Calculated properties

cryolite-type Na3LuF6 in P21/c by HSE06, on the structure from r2SCAN, of the electrons alone, at long wavelengths -> index of refraction calculated with HSE06 1.378, HSE06 birefringence 0.010
SnP2S6 in R3 by HSE06, on the structure from r2SCAN+rVV10, of the electrons alone, at long wavelengths -> index of refraction calculated with HSE06 2.410, HSE06 birefringence 0.433